Calculated properties

formula & symmetry & case & theory & result & expt. \\
\hline
LiGa₃O₂F₆ & P3̄m1, no. 164 & - & r2SCAN & ρ 4.57 g cm⁻³; E_compound − E_competing phases 45 meV/atom; E_coh per atom 4.44 eV atom⁻¹ & - \\
gallium aluminum telluride (GaAl₃Te₆) & P1, no. 1 & - & r2SCAN & ρ 4.69 g cm⁻³; E_compound − E_competing phases 10 meV/atom; E_coh per atom 3.24 eV atom⁻¹ & - \\
K₂PH₂ & Cm, no. 8 & - & PBEsol & ρ 1.65 g cm⁻³ & - \\
1T-TiSeS & P3m1 & - & r2SCAN+rVV10 & ρ 4.25 g cm⁻³; E_compound − E_competing phases -4 meV/atom; E_coh per atom 4.98 eV atom⁻¹ & - \\
W2Ni3Os3 & Pm & - & PBE & ρ 17.22 g cm⁻³; E_compound − E_competing phases 29 meV/atom; E_coh per atom 7.09 eV atom⁻¹; D(E_F) 0.70 per eV per atom & - \\
lead(II) tellurite & P4₁, no. 76 & - & r2SCAN & ρ 7.37 g cm⁻³; E_compound − E_competing phases -10 meV/atom; E_coh per atom 3.94 eV atom⁻¹ & PbTeO3 (plumbotellurite): density = 7.16 g/cm³ (X-ray) \\
Mn₂Cu₂SbP & P4mm, no. 99 & - & r2SCAN & ρ 6.30 g cm⁻³; E_coh per atom 3.51 eV atom⁻¹; D(E_F) 0.053 per eV per atom & - \\
cobalt hafnium oxide (Co₂Hf₅O₁₂) & C2/m, no. 12 & - & PBE & ρ 7.88 g cm⁻³; E_compound − E_competing phases 127 meV/atom; E_coh per atom 6.99 eV atom⁻¹ & - \\
magnesium cobalt titanium oxide (Mg₄Co₂TiO₈) & I4/mmm, no. 139 & - & r2SCAN+U & ρ 4.29 g cm⁻³; E_compound − E_competing phases 36 meV/atom & - \\
(POBr3)(P4O9) & R3m & - & r2SCAN+D4 & ρ 2.77 g cm⁻³ & - \\
Ce₂Sc₂Si₂N & I4/mmm, no. 139 & - & PBE & ρ 5.03 g cm⁻³; E_compound − E_competing phases -2 meV/atom; E_coh per atom 5.50 eV atom⁻¹; D(E_F) 1.92 per eV per atom & - \\
Li(NH₃)I & Cmc2₁, no. 36 & - & rev-vdW-DF2 & ρ 2.60 g cm⁻³; E_compound − E_competing phases -57 meV/atom & - \\
RbOH·3H2O & Pc & no spin & r2SCAN+rVV10 & ρ 2.37 g cm⁻³; E_coh per atom 3.57 eV atom⁻¹ & - \\
B2 caesium hydride & - & - & r2SCAN & ρ 4.01 g cm⁻³; E_compound − E_competing phases 15 meV/atom; E_coh per atom 1.75 eV atom⁻¹ & CsH (Fm-3m): cohesive energy = 82 kcal/mol; CsH (rock salt, Fm-3m): density = 3.42 g/cm³ (direct determination) \\
cesium titanium copper arsenide (CsTiCuAs₂) & I4̄m2, no. 119 & NM calculation & r2SCAN & ρ 5.10 g cm⁻³; E_coh per atom 3.77 eV atom⁻¹ & - \\
LaMoN2H & P4/mmm & - & r2SCAN & ρ 7.31 g cm⁻³; E_coh per atom 5.28 eV atom⁻¹; D(E_F) 0.25 per eV per atom & - \\